With r2SCAN, we obtain for tetragonal Ba₂Ag₄In₃Ga (P-4m2, no. 115) a width of hyperbolic range of 0.00 eV and a mean interband ε2 from 800 to 2500 nm of 35. Calculations on trigonal Bi₂Mg₄O₉ (P-3c1, no. 165) with r2SCAN yield an energy above hull of 0.0 meV/atom, a cohesive energy of 4.50 eV/atom, a density of 6.35 g/cm³ and a formation energy with spin-orbit coupling of -1.976 eV/atom.